Within r²SCAN, harmonic, gallium(III) telluride (Ga₂Te₃) (Cc) is found to have a highest phonon frequency calculated with r2SCAN of 240 cm-1, a lowest wavenumber of the cell-doubling phonons calculated with r2SCAN (negative if imaginary) of 32 cm-1, an upper-to-lower edge frequency ratio of the lowest phonon band gap (r2SCAN, 1 if no gap) of 1.1 and a volumetric heat capacity at 298 K in the harmonic approximation (r2SCAN) of 1.243 MJ/(m³·K).